DFT results

Compound  Space group  Theory  Result
PbCrO₄  I4₁/a, No. 88  PET-MAD-S 1.6 (machine-learned potential)  volume of the unit cell (Z = 4) 335.3 Å³
L12 PtFe3  Pm-3m  PBE  volume of the unit cell (Z = 1) 52.11 Å³
Cu2Co2PtAl5  C2/m  PBEsol  volume of the unit cell 250.5 Å³; number of formula units Z 2; volume per atom 12.52 Å³
WMoNi₃Al₇  P312, No. 149  MACE-MPA-0 (machine-learned potential)  volume of the unit cell (Z = 1) 168.3 Å³; volume per atom 14.02 Å³
Cd2SeSO6  Pm  PBEsol  volume of the unit cell (Z = 1) 131.0 Å³
La₂NBr₂F  Ibam, No. 72  optB86b-vdW  volume of the unit cell 521.8 Å³; number of atoms in the cell 24; volume per atom 21.74 Å³
B₂Al₂AsSb₃  Fmm2, No. 42  PET-OMat-S (machine-learned potential)  volume of the unit cell (Z = 4) 723.8 Å³
Ba₄Ag₂Mn₂O₂(AsO₃)(AsO₄)₃  P1, No. 1  r2SCAN+U  volume of the unit cell (29 atoms) 441.4 Å³; volume per atom 15.22 Å³
HfZr₄Sb₄  Cmcm, No. 63  r2SCAN  volume of the unit cell 796.0 Å³; number of atoms in the cell 36
Heusler YAu₂In  Fm3̄m, No. 225  LDA  volume of the unit cell (16 atoms) 316.6 Å³
RuN₃F₂  P1̄, No. 2  r2SCAN+rVV10  volume of the unit cell 177.8 Å³; number of formula units Z 2; volume per atom 14.82 Å³
GeSiS₂Se₂  C2, No. 5  PBEsol  volume of the unit cell (12 atoms) 293.1 Å³
YGe₃  Cmmm, No. 65  r2SCAN  volume of the unit cell (16 atoms) 331.2 Å³
Ni7Ru  Fm-3m  r2SCAN  volume of the unit cell 355.5 Å³; number of atoms in the cell 32; volume per atom 11.11 Å³
AlPd3  Pm-3m  r2SCAN  volume of the unit cell 58.18 Å³; number of atoms in the cell 4
Sr₅PdNb₃₆O₉₆  Pm, No. 6  r2SCAN  volume of the unit cell (138 atoms) 1800 Å³